Computed values

## amorphous Ge31Te56.6Se12.4
r2SCAN+D3 results
remark: a learned potential made the glass
E_form: 0.00902 eV/atom

## Tl2ThBr6 [P21/c]
r2SCAN+rVV10 results
m* of holes at 4° from the normal to (001): 1.1 m₀
m_h* (4° from a): 2.9 m₀
b-axis hole mass m_h,b: 3.0 m₀

## Sc3YO6 [P21/m]
G0W0 from r2SCAN (with r2SCAN's spin-orbit coupling added) results
theoretical minimum direct band gap (G0W0+SOC): 4.91 eV
theoretical minimum direct gap minus fundamental gap from G0W0 with spin-orbit coupling: 0.00 eV

## Ba2CuMn(P2O7)2 [P1]
r2SCAN+U results
theoretical bandgap: 0.68 eV

## M-type TaLuO4
DFT-HSE06 results
theoretical bandgap: 5.75 eV

## Ir3ScSi7 [R-3c]
DFT-r2SCAN results
colour parameter L*: 74
a* value: -2
CIE 1976 b* coordinate: 0.00
CIELAB chroma C*: 2

## SnGa2MoTa8 [P42/mmc]
r2SCAN, intrinsic part, bands filled at 300 K results
intrinsic spin Hall conductivity calculated with r²SCAN: -540 ħ/e S/cm
σ_SH (r2SCAN, spin ∥ spin current): 346 ħ/e S/cm

## Pd2MgSr2 [Fdd2]
DFT-r2SCAN results
unscreened plasma energy of the conduction electrons: 3.28 eV
smallest eigenvalue of the unscreened plasma frequency tensor: 3.02 eV
first (lowest) plasmon energy: 6.53 eV
−Re(ε)/Im(ε) at a wavelength of 633 nm: 0.91
total solar absorptance of an opaque surface: 38 %
daylight transmittance of a 10 nm film: 49 %

## PdRuSi2 [P4mm]
DFT-HSE06 results
formation energy per atom: -0.60 eV/atom

## SmMgIn [P-62m]
DFT-HSE06 results
ratio of electrical conductivity to relaxation time at 300 K without doping: 52 ×10¹⁸ per Ω m s
ratio of electrical conductivity to relaxation time at 600 K without doping: 52 ×10¹⁸ per Ω m s
ratio of electrical conductivity to relaxation time at 900 K without doping: 53 ×10¹⁸ per Ω m s

## Nb5Ba6S17 [P1]
r2SCAN+rVV10 results
CBM effective mass: 2.40 m₀

## Im-3m Cr(100) on an I41/amd CaCrO4(101) substrate
r2SCAN+rVV10 results
shortest nearest-neighbour distance across the interface: 1.87 Å
interface dipole: -0.31 eV